r2SCAN+rVV10 gives MgNiI2 [P3m1] a cell volume V (4 atoms) of 105.3 Å³.
r2SCAN+rVV10 predicts that Ti2Zr2LaSrBa2N8 [#99] has a cell volume V of 255.8 Å³ and a number of atoms in the cell of 16.
PBEsol predicts that PdNiPt5Si2 [#119] has a cell volume V (18 atoms) of 280.4 Å³.
r2SCAN gives In2Mg2La2Ba [#166] a cell volume V (hexagonal axes, 21 atoms) of 693.6 Å³ and a volume per atom of 33.03 Å³.
PBEsol predicts that NaSb [#123] has a cell volume V of 50.48 Å³, a number of formula units Z of 1 and a volume per atom of 25.24 Å³.
PET-OMAD-S (machine-learned potential) predicts that MgGeN2 [#160] has a cell volume V (hexagonal axes, 12 atoms) of 143.7 Å³.
SevenNet-l3i5 (machine-learned potential) gives AlGa2P3 [#119] a cell volume V (Z = 2) of 249.6 Å³ and a volume per atom of 20.80 Å³.
r2SCAN predicts that KBa3Ti2Ta2O12 [P-4m2] has a cell volume V (20 atoms) of 260.4 Å³.
PBEsol gives NiAgO2 [#15] a cell volume V (Z = 4) of 178.7 Å³ and a volume per atom of 11.17 Å³.
SevenNet-0 (machine-learned potential) predicts that ZrP2 [#62] has a cell volume V of 202.3 Å³ and a number of formula units Z of 4.
PBEsol predicts that cotunnite-type ZrO2 has a cell volume V (Z = 4) of 119.3 Å³.
HSE06 gives CdBr3 [#5] a cell volume V of 669.5 Å³ and a number of formula units Z of 4.
PET-OMAD-S (machine-learned potential) predicts that Ti2AuAg [Pmma] has a cell volume V of 131.0 Å³ and a number of formula units Z of 2.
HSEsol predicts that CdMg2BaTe4 [#121] has a cell volume V of 530.6 Å³, a number of formula units Z of 2 and a volume per atom of 33.16 Å³.
r2SCAN+U gives NiLa2GeO6 [#14] a cell volume V of 236.0 Å³ and a number of atoms in the cell of 20.
r2SCAN+rVV10 predicts that BeNiV2Si2 [#115] has a cell volume V of 69.30 Å³ and a number of formula units Z of 1.